Q: What does r2SCAN+rVV10 give for K₂NpSe₄Tl (P2/m, #10)?
A: The density of states at the Fermi level with spin-orbit coupling is 0.30 per eV per atom.